DFT results

With r2SCAN, of the electrons alone, at long wavelengths, we obtain for ScTiTaO6 in P42nm a refractive index n of 2.348 and a double refraction of 0.131.

Calculations on pyrite-type P2Pt with r2SCAN, of the electrons alone yield a refractive index n of 4.153 and a double refraction of 0.000.

With r2SCAN, of the electrons alone, we obtain for BeTe in F-43m a refractive index n of 2.623 and a double refraction of 0.000. When it is measured, the refractive index is 2.65 (at 589 nm).

With LDA, of the electrons alone, at long wavelengths, we obtain for CNS2Sc in P21/m a refractive index n of 2.348 and a double refraction of 0.401.

Calculations on CaN5Na3O7W4 in P1 with r2SCAN, of the electrons alone, at long wavelengths yield a refractive index n of 2.619 and a double refraction of 0.255.

With r2SCAN, of the electrons alone, at long wavelengths, we obtain for dolomite-type B2O6SnSr a refractive index n of 1.736 and a double refraction of 0.118.

With r2SCAN, of the electrons alone, at long wavelengths, we obtain for AsF6Na in Cm a refractive index n of 1.316 and a double refraction of 0.011.

Calculations on AcO3Sc in R-3c with r2SCAN, of the electrons alone, at long wavelengths yield a refractive index n of 2.131 and a double refraction of 0.052.

With r2SCAN, of the electrons alone, at long wavelengths, we obtain for AuNaTe in Cmme a refractive index n of 2.512 and a double refraction of 1.050.

With r2SCAN, of the electrons alone, at long wavelengths, we obtain for BeO6Pb2Te in Fm-3m a refractive index n of 2.350 and a double refraction of 0.000.

With r2SCAN, of the electrons alone, at long wavelengths, we obtain for BiNaSe2 in R-3m a refractive index n of 3.032 and a double refraction of 0.853.

With r2SCAN, of the electrons alone, at long wavelengths, we obtain for AgI2Na in Pmn21 a refractive index n of 1.841 and a double refraction of 0.054.

With r2SCAN, of the electrons alone, at long wavelengths, we obtain for CuLuPbSSe2 in Cmcm a refractive index n of 3.204 and a double refraction of 0.068.

With r2SCAN, of the electrons alone, at long wavelengths, we obtain for F6LuNa3 in P21/c a refractive index n of 1.432 and a double refraction of 0.012.

With PBEsol, of the electrons alone, we obtain for KScTe2 in R-3m a refractive index n of 2.922 and a double refraction of 0.761.

Calculations on BeCN2 in Pc with r2SCAN, of the electrons alone yield a refractive index n of 2.065 and a double refraction of 0.688.

With r2SCAN, of the electrons alone, at long wavelengths, we obtain for Lu2TeS2 in R-3m a refractive index n of 2.439 and a double refraction of 0.542.

Calculations on LiSbSe2 in Fd-3m with r2SCAN, of the electrons alone, at long wavelengths yield a refractive index n of 3.494 and a double refraction of 0.000.

With r2SCAN, of the electrons alone, at long wavelengths, we obtain for F6K2Pb in P-3m1 a refractive index n of 1.491 and a double refraction of 0.028.

Calculations on BeHgTe2 in I-42d with r2SCAN, of the electrons alone yield a refractive index n of 3.085 and a double refraction of 0.164.

With r2SCAN, of the electrons alone, at long wavelengths, we obtain for N3PTi in Cc a refractive index n of 2.512 and a double refraction of 0.368.

Calculations on RbScSe2 in R-3m with r2SCAN, of the electrons alone yield a refractive index n of 2.404 and a double refraction of 0.387.

With r2SCAN, of the electrons alone, at long wavelengths, we obtain for cubic NaTaO3 in Pm-3m a refractive index n of 2.157 and a double refraction of 0.000.

Calculations on CsF2O2Ta in P4/mmm with HSE06, of the electrons alone, at long wavelengths yield a refractive index n of 1.785 and a double refraction of 0.290.